Compound  Space group  System  Functional  Remark  Result
Sc2NiIr  P4/mmm  -  r2SCAN  -  ⟨V<sub>Bader</sub>⟩(Sc) 10.1 Å^3; ⟨V<sub>Bader</sub>⟩(Ni) 19.9 Å^3; ⟨V<sub>Bader</sub>⟩(Ir) 24.4 Å^3
ScHf<sub>2</sub>Ni<sub>4</sub>Ge<sub>2</sub>Si<sub>2</sub>  Immm, No. 71  -  r2SCAN  -  heat of formation -0.84 eV per atom
Ba<sub>2</sub>CaLaSe<sub>4</sub>  P2/m, No. 10  -  r2SCAN+rVV10  metallic, and in good metals electrons carry most of the heat  Pugh's ratio B/G 1.75; longitudinal sound velocity 4.20 km/s; S-wave velocity V<sub>S</sub> 2.39 km/s; mean sound speed 2.66 km/s; Debye temperature (Θ<sub>D</sub>) 252 K; glass limit of κ<sub>lat</sub> 0.51 W/m·K
stibioclaudetite (SbAsO3)  P21/c  Sn on Sb's site  r2SCAN+rVV10 with HSE06 band edges  -  PL band width W(300 K) for electron capture by the 0 state 0.56 eV
lithium beryllium silicate  C222<sub>1</sub>, No. 20  -  HSE06  -  computed electronic band gap 7.69 eV
ZrTi2  Cmcm  -  r2SCAN  -  ⟨V<sub>Bader</sub>⟩(Zr) 23.0 Å^3; ⟨V<sub>Bader</sub>⟩(Ti) 17.6 Å^3
Y2Ru3Ga  R-3m  -  r2SCAN  -  volume per atom 17.9 Å^3/atom
Mg<sub>7</sub>InGa<sub>5</sub>  Imm2, No. 44  -  r2SCAN  -  worst-axis ρ<sub>0λ</sub> 19.3 ×10⁻¹⁶ Ω m²